First-principles data

Within PBE+rVV10L, hexagonal WMoS<sub>4</sub> in P-6m2 is found to have a volume of the conventional unit cell of 109.6 Å³, a number of formula units Z of 1 and a volume per atom of 18.26 Å³.

Within r2SCAN, orthorhombic RbInO<sub>2</sub> in Pbca is found to have a volume of the conventional unit cell (Z = 16) of 1245 Å³.

Within r2SCAN, hexagonal NaPd<sub>5</sub> in P6/mmm is found to have a volume of the conventional unit cell of 105.7 Å³, a number of formula units Z of 1 and a volume per atom of 17.61 Å³.

Within PBEsol, cubic Nb<sub>12</sub>AlSiSb<sub>2</sub> in Fm-3 is found to have a volume of the conventional unit cell (Z = 4) of 1109 Å³.

HSiBO3 in R3 was studied in r2SCAN, where its volume of the conventional unit cell (hexagonal axes) equals 1520 Å³, its number of formula units Z equals 9 and its volume per atom equals 28.14 Å³.

Within PET-OMAD-S (machine-learned potential), tetragonal KCu<sub>4</sub>Se<sub>3</sub> in P4/mmm is found to have a volume of the conventional unit cell (8 atoms) of 150.7 Å³.

NbCaN2 in R-3m, #166 was studied in r2SCAN, where its volume of the conventional unit cell (hexagonal axes, Z = 3) equals 145.1 Å³.

Within PBEsol, trigonal Cd<sub>2</sub>Zn<sub>4</sub>S<sub>3</sub>Se<sub>3</sub> in P3m1 is found to have a volume of the conventional unit cell of 269.8 Å³ and a number of atoms in the cell of 12.

Within GFN1-xTB (tight binding), Mo3SSe5 in Cm (remark: doubtful: it relaxed to a cell whose proportions differ from the given one's by over 8%) is found to have a volume of the conventional unit cell (Z = 2) of 355.3 Å³ and a volume per atom of 19.74 Å³.

Within r²SCAN+rVV10, tetragonal Tl<sub>2</sub>HgSnSe<sub>4</sub> in I-42m is found to have a volume of the conventional unit cell of 446.7 Å³ and a number of formula units Z of 2.

Mg2TeI2 in R-3m was studied in HSE06+D3, where its volume of the conventional unit cell (hexagonal axes, 15 atoms) equals 437.2 Å³.

Within r2SCAN, rhombohedral Pt<sub>6</sub>Se in R-3m is found to have a volume of the conventional unit cell (hexagonal axes, Z = 3) of 331.7 Å³ and a volume per atom of 15.80 Å³.

trigonal SrCaPt<sub>2</sub>Ga<sub>2</sub> in P-3m1 was studied in r2SCAN, where its volume of the conventional unit cell equals 134.1 Å³ and its number of formula units Z equals 1.

Within optB86b-vdW, rock-salt KCl in Fm-3m is found to have a volume of the conventional unit cell (Z = 4) of 244.2 Å³.

Within BEEF-vdW, tetragonal Nb<sub>4</sub>Cu<sub>8</sub>AlGa<sub>3</sub> in I4/mmm is found to have a volume of the conventional unit cell (32 atoms) of 463.1 Å³ and a volume per atom of 14.47 Å³.

tetragonal Hg<sub>5</sub>S<sub>4</sub>Se in I-4m2 was studied in PET-MAD-S 1.6 (machine-learned potential), where its volume of the conventional unit cell equals 536.8 Å³ and its number of formula units Z equals 2.

orthorhombic Ca<sub>2</sub>TaO<sub>4</sub> in Cmce was studied in LDA, where its volume of the conventional unit cell equals 354.2 Å³ and its number of formula units Z equals 4.

cubic Sc<sub>2</sub>Pd<sub>6</sub>B in Fm-3m was studied in PET-MAD-S 1.6 (machine-learned potential), where its volume of the conventional unit cell equals 542.3 Å³ and its number of atoms in the cell equals 36.

C15 lanthanum dialuminide was studied in LDA, where its volume of the conventional unit cell (24 atoms) equals 511.7 Å³.

Within PET-OMat-S (machine-learned potential), monoclinic Na<sub>4</sub>GaI<sub>5</sub> in C2/m is found to have a volume of the conventional unit cell (20 atoms) of 708.9 Å³.

orthorhombic Ag (elemental silver) in Cmcm was studied in EAM (force field), where its volume of the conventional unit cell equals 72.96 Å³ and its number of atoms in the cell equals 4.

Within r2SCAN, monoclinic CaMg(TeO<sub>3</sub>)<sub>2</sub> in C2/c is found to have a volume of the conventional unit cell of 661.6 Å³, a number of formula units Z of 4 and a volume per atom of 16.54 Å³.

trigonal Pd<sub>2</sub>Pb<sub>3</sub> in P-3m1 was studied in PBE, where its volume of the conventional unit cell (Z = 1) equals 124.6 Å³.

Within MACE-MPA-0 (machine-learned potential), trigonal Ga<sub>3</sub>AlN<sub>4</sub> in P3m1 is found to have a volume of the conventional unit cell of 91.54 Å³ and a number of atoms in the cell of 8.